Simulation summary

Measurements on Ga0.75Al0.25As (alloy, F-43m) find a band gap of 1.81 eV (film, 300 K, direct, reflectivity). We ran HSE06, with r2SCAN's spin-orbit correction on Ga3AlAs4 (space group I-42m) (light: sun, lifetime: 1, gap: HSE06, bands: semilocal) and found that its calculated bandgap of the PV cell absorber is 1.60 eV.